At the revTPSS level, MoB-type WB shows a density of 15.78 g/cm³ and a states at Fermi level of 0.29 per eV per atom. In the lab, it shows a density of 16 g/cm³ (δ, tetragonal).

At the DFT-r2SCAN level, Au3Cu (I4/mmm) shows a lattice constant a of 4.002 Å, a lattice constant c of 8.067 Å, a density of 16.82 g/cm³, a mean distance to the nearest neighbour of 2.830 Å, a shortest distance from Au to its first shell of neighbours of 2.830 Å and a longest distance from Au to its first shell of neighbours of 2.841 Å.

At the HSE06 + spin-orbit coupling level, conduction electrons in LiBeP (P4/nmm) shows a highest power factor over relaxation time (300 K) of 21 ×10¹⁰ W/(m K² s), a highest power factor over relaxation time (600 K) of 56 ×10¹⁰ W/(m K² s) and a highest power factor over relaxation time (900 K) of 93 ×10¹⁰ W/(m K² s).

At the DFT-r2SCAN level, W₃Al (Pm3̄n) shows a formation energy of -0.1 eV per atom.

According to DFT-r2SCAN, SrPt2Sn2 (P4/nmm) has a resistivity times mean free path along worst axis of 48.5 ×10⁻¹⁶ Ω m².

According to r²SCAN + spin-orbit coupling, AgSbTe2 (R-3m) (remark: The undoped crystal's own electrons and holes change the coefficient by 10 μV/K or more up to 10²¹ per cm³ at 300 K, up to 10²¹ at 600 K and up to 10²¹ at 900 K, and the second set's often at heavier doping and lower temperature too. Those values hang on the overlap, and on giving electrons and holes the same relaxation time. r2SCAN can close a real gap. HSE06 gives these bands no gap) has a undoped Seebeck coefficient (300 K) of 21 μV/K, a undoped Seebeck coefficient (600 K) of 23 μV/K and a undoped Seebeck coefficient (900 K) of 16 μV/K.

At the DFT-r2SCAN level, a Li₂MgCrRe₂B₆P₁₂(130) slab (Cm) (no spin) (remark: may be polar) shows a surface energy of 1.8 J/m².

According to DFT-r2SCAN, Cu₃PSe₄ (I4̄2m) has a hole mass (in the ab plane) of 0.60 m_e and a hole mass (along c) of 0.46 m_e.

At the DFT-r2SCAN level, clinopyroxene CaZnGe₂O₆ shows a magnetic moment of 0.0 μB per atom.

At the DFT-PBEsol level, LiZn₂SbSe₄ (I4̄2m) shows a formation energy of -0.5 eV per atom.

At the PET-OMat-S (machine-learned potential) level, ordered Rb₀.₅K₁.₅NaAs (P3m1) shows a volume of 35 Å³ per atom.

According to linear response in PBEsol, Hf₂ZrN (P6₃/mmc) has an electron-phonon coupling λ of 2.72.